Simulation summary

Q: What does LDA give for monoclinic SrCsCl₃ (#8)?
A: The volume of the unit cell is 333.0 Å³ and the number of formula units Z is 2.

Task: estimate the PBE+D3(BJ)-ATM+SOC result for body-centered cubic Mo.
Answer: volume of the unit cell (2 atoms) 30.84 Å³